First-principles data

| formula | symmetry | system | method | surface ionization potential [eV] |
|---|---|---|---|---|
| Li₅TaO₅(010) slab | C2/m, monoclinic | - | r2SCAN+rVV10 | 5.73 |
| BiScSe3 | P21/m | (10-2) surface, ending in Se over Se and Sc, from the bulk band edges | r2SCAN+rVV10 | 5.35 |